Simulation summary

r2SCAN+rVV10 gives glassy 61HfO₂-32.1WO₃-4.3La₂O₃-2.7Ta₂O₅ (mol%) (remark: a learned potential made the glass) a mass density of 7.600 g/cc, an elastic modulus of 87.913 GPa, an average cation CN of 5.994, a bond length (mean) of 2.072 Å and an E_form of -3.155 eV atom⁻¹.

r2SCAN+U predicts that Rb₂WF₆ [P-3m1] has a cell volume per atom of 16.7 Å3/atom.

r²SCAN predicts that CsCl-type VTc has a real permittivity ε′ at 633 nm of 11 and an ε″(633 nm) of 29.

r²SCAN predicts that Cs₂Au₂Cd₃ [C2/m] has a ΔHf of -0.25 eV atom⁻¹.

r²SCAN predicts that Mn2NbS6 [C2/m] (remark: the magnetic order is undecided) has a net magnetic moment μ of 0.58 Bohr magnetons per atom.

r²SCAN gives LaPd2Sb2 [I4/mmm] a La 5d partial density of states at the Fermi level per eV per La atom of 0.41, a La 4f partial density of states at the Fermi level per eV per La atom of 0.11, a Pd 4d partial density of states at the Fermi level per eV per Pd atom of 0.19, a Sb 5s partial density of states at the Fermi level per eV per Sb atom of 0.026 and a Sb 5p partial density of states at the Fermi level per eV per Sb atom of 0.26.

r2SCAN+U+rVV10 predicts that C6H14Cr3N2O10 [P-1] has a dNN(N–H) of 1.03 Å, a dNN(H–C) of 1.09 Å and a dNN(Cr–O) of 1.58 Å.

r2SCAN+rVV10 with HSE06 band edges predicts that thulium substituting for calcium in CaBr₂·6H₂O [P321] (at the chemical potential limit most favorable to the defect) has an energy of formation for net charge +1 with the electron chemical potential at the VBM of -1.04 eV.

r²SCAN gives VPtAl2 [P4/mmm] a V 3d partial density of states at the Fermi level per eV per V atom of 0.90, a Pt 5d partial density of states at the Fermi level per eV per Pt atom of 0.12 and an Al 3p partial density of states at the Fermi level per eV per Al atom of 0.16.

HSE06 gives CsPb₂NpO₆ [R3] a calculated Eg of 2.35 eV.

HSE06 gives MgIn₂As₂ [P6₃/mmc] a calculated Eg of 0.00 eV.

r2SCAN+rVV10 gives disilicon dinitride oxide (110) covered by lutetium niobate (010) a work of separation per unit area of 2.35 J m⁻², a shortest nearest-neighbour distance across the interface of 1.69 Å and an interfacial dipole energy of -1.21 eV.

r²SCAN predicts that a neutral oxygen vacancy in Zn₂SiO₄ phase III (8d site (0.16, 0.55, 0.8), O-rich conditions) has a formation energy without structural relaxation of 5.70 eV and a ΔM_tot of 0.0 μB.

r²SCAN gives Rb₃Ta(O₂)₄ [I-42m] (calculated at 300 K) a frequency ω at which the normalized cumulative κL of 100 nm grains reaches 50% of 40 cm-1.

r2SCAN with HSE06's opening gives a-SiO₂/largely crystalline HfO₂ with a layer of (Ac,Y)Ox, Ac:Y = 75:25 (remark: a learned potential made the glass) a calculated electronic band gap of the slab model of 4.753 eV.

GGA-PBEsol predicts that Al₃BN₄ [P-43m] has a cell volume per atom of 9.2 Å3/atom.

HSE06 predicts that Na₃Sr₂UO₆ [C2/m] has a calculated Eg (direct) of 3.98 eV.

r²SCAN predicts that Cu6Fe2SnS8 [P-4m2] has a mean-field estimate of the ordering temperature of 1470 K, a Weiss constant θ of -1810 K and an energy width of the spin-wave spectrum of 179 meV.

r²SCAN predicts that ZrFe₃Ge₂ [P6₃/mmc] has a net magnetic moment μ of 0.00 Bohr magnetons per atom.

r²SCAN predicts that Ca₃BN₃ [P4/mmm] has a ΔHf of -1.27 eV atom⁻¹.

r²SCAN gives ScHfIn₂ [P4/mmm] a bulk modulus K of 88 GPa.

HSE06+D3 predicts that MgPo [F-43m] has a cell volume per atom of 34.9 Å3/atom.

LDA predicts that ScPdCuSn [F-43m] has a c44 of 76.31 GPa and a Hill-averaged Poisson ratio of 0.381.

r²SCAN predicts that Mg₁₅Cu [P-6m2] has an ε2^inter(3 eV) of 2.8 and an ε2^inter(5 eV) of 0.60.